DFT results

Sc<sub>5</sub>Rh<sub>6</sub>Ga (Immm)
functional: r2SCAN meta-GGA
unit-cell volume (24 atoms): 382.6 Å³

CsTi3Bi5 (P6/mmm)
functional: BLYP
unit-cell volume (9 atoms): 320.4 Å³
volume per atom: 35.60 Å³

NaAg<sub>15</sub>Cd<sub>8</sub>Si<sub>8</sub>S<sub>32</sub> (P1)
functional: r²SCANh
unit-cell volume: 1431 Å³
number of atoms in the cell: 64

AlIn<sub>4</sub>GaP<sub>4</sub>As<sub>2</sub> (Cm)
functional: MACE-MPA-0 (machine-learned potential)
unit-cell volume (Z = 2): 613.1 Å³
volume per atom: 25.54 Å³

Nb (Im-3m)
functional: GFN1-xTB (tight binding)
unit-cell volume (2 atoms): 38.15 Å³

Sr2Ca2Mg2AsP3 (Cm)
functional: SOGGA
unit-cell volume (20 atoms): 487.2 Å³

orthorhombic CaHfO3 (Pnma)
functional: DFT-LDA
unit-cell volume (Z = 4): 243.2 Å³

SnO<sub>2</sub> (P6<sub>4</sub>22)
functional: r2SCAN meta-GGA
unit-cell volume (9 atoms): 205.6 Å³

Sr2GaGe (Amm2)
functional: DFT (PBEsol)
unit-cell volume (8 atoms): 231.6 Å³

Zr<sub>2</sub>Ti<sub>2</sub>Se<sub>7</sub>S (Cm)
functional: HSE06+D3(BJ)
unit-cell volume (24 atoms): 521.4 Å³

MnGeF<sub>8</sub> (Imm2)
functional: r2SCAN meta-GGA
unit-cell volume: 224.4 Å³
number of atoms in the cell: 20
volume per atom: 11.22 Å³

Mg<sub>4</sub>TiGe<sub>3</sub>As<sub>8</sub> (P-4)
functional: r2SCAN meta-GGA
unit-cell volume: 397.9 Å³
number of atoms in the cell: 16